DFT results

| Formula | Symmetry | Theory | Remark | Result |
|---|---|---|---|---|
| Cr<sub>2</sub>Sr<sub>4</sub>C | I4<sub>1</sub>/amd, No. 141 | r²SCAN | not the ground state | density 3.284 g/cm³; mean distance to the nearest neighbour 2.828 Å; lattice constant a 5.458 Å; lattice constant c 31.68 Å; mean distance from the Cr site to its 12 nearest neighbours 3.798 Å |
| ZrPbO<sub>4</sub> | P2/c, No. 13 | an optimally tuned hybrid (PBE-based) | - | tuned share of exact exchange at short range 21.6 %; spread of the Wannier function that it's tuned on 1.12 Å² |
| Cr2Ir3B5 | Imm2 | r²SCAN | - | formation energy -0.3 eV per atom |
| Pb<sub>4</sub>BaK<sub>2</sub> | C2/c, No. 15 | HSE06 | - | computed band gap with spin-orbit coupling 0.00 eV |